According to r2SCAN+rVV10, Cs2SrH4 (space group I4/mmm) has an E$_{hull}$ of 23 meV/atom, a cohesive energy of the solid of 2.28 eV atom⁻¹ and a ρ of 3.32 g/cm³. At the r2SCAN+rVV10 level, bismuth ruthenium oxide (BiRuO$_{5}$) (space group P1) shows an E$_{hull}$ of 159 meV/atom, a cohesive energy of the solid of 4.28 eV atom⁻¹, a ρ of 5.87 g/cm³ and a formation energy with SOC of -0.856 eV atom⁻¹. At the r2SCAN+rVV10 level, thallium niobium selenide (Tl$_{3}$NbSe$_{4}$) (space group Pmn2$_{1}$) shows an E$_{hull}$ of 81 meV/atom, a cohesive energy of the solid of 3.68 eV atom⁻¹, a ρ of 6.24 g/cm³ and a formation energy with SOC of -0.546 eV atom⁻¹. At the r2SCAN+rVV10 level, ScAgPo2 (space group P-3m1) shows an E$_{hull}$ of 36 meV/atom, a cohesive energy of the solid of 3.73 eV atom⁻¹, a ρ of 8.41 g/cm³ and a formation energy with SOC of -0.565 eV atom⁻¹. According to r2SCAN+rVV10, potassium samarium yttrium sulfide (K$_{2}$SmYS$_{4}$) (space group P2/m) (remark: 4f levels left out) has an E$_{hull}$ of 2 meV/atom and a ρ of 3.55 g/cm³. According to r²SCAN, calcium amide (Ca(NH$_{2}$)$_{2}$) (space group P2$_{1}$/c) has an E$_{hull}$ of 0.0 meV/atom, a cohesive energy of the solid of 3.68 eV atom⁻¹ and a ρ of 1.78 g/cm³. As measured, Ca(NH2)2 (I41/amd) has a density of 1.73 g/cm³. According to r2SCAN+rVV10, K4CrS4 (space group P42/nmc) has an E$_{hull}$ of 0.0 meV/atom, a cohesive energy of the solid of 3.45 eV atom⁻¹ and a ρ of 2.20 g/cm³. At the r2SCAN+rVV10 level, C$_{10}$H$_{8}$BCl$_{2}$N$_{2}$ (space group P$\bar{1}$) shows an E$_{hull}$ of 233 meV/atom, a cohesive energy of the solid of 5.15 eV atom⁻¹ and a ρ of 1.60 g/cm³. At the r2SCAN+rVV10 level, NaAc5S8 (space group I-4) shows an E$_{hull}$ of 0.0 meV/atom, a cohesive energy of the solid of 5.66 eV atom⁻¹, a ρ of 6.46 g/cm³ and a formation energy with SOC of -2.448 eV atom⁻¹. At the r²SCAN level, Li$_{4}$Y$_{3}$AsS$_{8}$ (space group R$\bar{3}$m) shows an E$_{hull}$ of 39 meV/atom, a cohesive energy of the solid of 4.55 eV atom⁻¹ and a ρ of 3.28 g/cm³. At the r2SCAN+rVV10 level, NaLiGeSe$_{3}$ (space group Cmcm) shows an E$_{hull}$ of 53 meV/atom, a cohesive energy of the solid of 3.33 eV atom⁻¹ and a ρ of 4.04 g/cm³. At the r2SCAN+U level, TlU(AsO$_{4}$)$_{2}$ (space group P$\bar{3}$m1) shows an E$_{hull}$ of 37 meV/atom and a ρ of 5.45 g/cm³. At the r²SCAN level, lead fluoroberyllate (PbBeF$_{4}$) (space group I4$_{1}$/amd) shows an E$_{hull}$ of 33 meV/atom, a cohesive energy of the solid of 4.72 eV atom⁻¹, a ρ of 5.62 g/cm³ and a formation energy with SOC of -2.965 eV atom⁻¹. According to r2SCAN+rVV10, BiSbOSe$_{2}$ (space group P4/nmm) has an E$_{hull}$ of 56 meV/atom, a cohesive energy of the solid of 3.41 eV atom⁻¹, a ρ of 7.33 g/cm³ and a formation energy with SOC of -0.604 eV atom⁻¹. At the r²SCAN level, actinium manganese tin sulfide (Ac$_{2}$MnSnS$_{6}$) (space group P2$_{1}$/c) shows an E$_{hull}$ of 2 meV/atom, a cohesive energy of the solid of 4.79 eV atom⁻¹, a ρ of 5.73 g/cm³ and a formation energy with SOC of -1.654 eV atom⁻¹. At the r²SCAN level, PbMgCdO4 (space group Imma) shows an E$_{hull}$ of 2 meV/atom, a cohesive energy of the solid of 4.07 eV atom⁻¹, a ρ of 7.20 g/cm³ and a formation energy with SOC of -1.615 eV atom⁻¹. At the r²SCAN level, CeAsP4 (space group P21/m) shows an E$_{hull}$ of 6 meV/atom, a cohesive energy of the solid of 4.03 eV atom⁻¹ and a ρ of 4.17 g/cm³. According to r2SCAN+U, KFe(NO$_{3}$)(PO$_{4}$) (space group P$\bar{1}$) has an E$_{hull}$ of 0.0 meV/atom and a ρ of 2.83 g/cm³. According to r2SCAN+rVV10, K$_{2}$HfBr$_{2}$Cl$_{4}$ (space group C2/m) has an E$_{hull}$ of 6 meV/atom, a cohesive energy of the solid of 4.01 eV atom⁻¹, a ρ of 3.58 g/cm³ and a formation energy with SOC of -2.150 eV atom⁻¹. At the r2SCAN+rVV10 level, ordered Rb$_{0.5}$K$_{0.5}$BiS$_{2}$ (space group C2) shows an E$_{hull}$ of 61 meV/atom, a cohesive energy of the solid of 3.28 eV atom⁻¹, a ρ of 4.54 g/cm³ and a formation energy with SOC of -0.814 eV atom⁻¹. At the r2SCAN+U level, ludwigite-type Cu$_{2}$FeO$_{2}$(BO$_{3}$) shows an E$_{hull}$ of 19 meV/atom and a ρ of 5.15 g/cm³. According to r²SCAN, strontium bismuth titanium oxide (SrBi$_{7}$Ti$_{6}$O$_{24}$) (space group P1) has an E$_{hull}$ of 18 meV/atom, a cohesive energy of the solid of 5.38 eV atom⁻¹, a ρ of 7.54 g/cm³ and a formation energy with SOC of -2.285 eV atom⁻¹. At the r2SCAN+rVV10 level, rubidium silver selenide (Rb$_{3}$AgSe$_{2}$) (space group R$\bar{3}$c) shows an E$_{hull}$ of 1 meV/atom, a cohesive energy of the solid of 2.87 eV atom⁻¹ and a ρ of 3.75 g/cm³. At the r²SCAN level, Cs7Mg6F19 (space group C2/m) shows an E$_{hull}$ of 0.0 meV/atom, a cohesive energy of the solid of 4.46 eV atom⁻¹ and a ρ of 4.37 g/cm³.